Computed values

Within a photovoltaic cell's simulation (drift-diffusion, with HSE06's gap and AMSET on r²SCAN's bands), Ag2HgSiTeS3 [Cm] is found to have a cell efficiency under the laser at 520 nm of 20.1 %, a fill factor under the laser at 520 nm of 77 %, a short-circuit current per watt under the laser at 520 nm of 375 mA/W and an open-circuit voltage under the laser at 520 nm of 0.69 V.